Computed values

| compound | symmetry | system | functional | ε_zz (z normal to the (001) plane) [%] |
|---|---|---|---|---|
| AgCu₈ | I4/mmm, #139 | +2.4% biaxial strain in the (001) plane | r2SCAN | -3.915 |
| Pb₂SeS | P4/mmm, #123 | +1.5% biaxial strain in the (001) plane | r2SCAN | -0.360 |
| rutile MgF₂ | P4₂/mnm, #136 | -2% biaxial strain in the (001) plane | r2SCAN | 1.349 |
| FeNi₉Zn₂ | P4/mmm, #123 | -3% biaxial strain in the (001) plane | PBEsol | 3.606 |
| Nb₄VRh₅ | P4/mmm, #123 | +0.75% biaxial strain in the (001) plane | r2SCAN | -0.667 |
| K3VO4 | I-42m | +1% biaxial strain in the (001) plane | r2SCAN | -1.532 |
| HfTiRh6 | P4/mmm | +2.4% biaxial strain in the (001) plane | r2SCAN | -2.382 |
| TiTa₄Fe₅ | P4/mmm, #123 | -1.2% biaxial strain in the (001) plane | PBEsol | 1.238 |
| Tl₂VSCl₅ | I4mm, #107 | +1% biaxial strain in the (001) plane | HSE06 | -1.219 |
| ScInBiO₂ | I4mm, #107 | +1.2% biaxial strain in the (001) plane | r2SCAN | -0.719 |
| LaPtSi | I41md | -0.5% biaxial strain in the (001) plane | r2SCAN | 0.470 |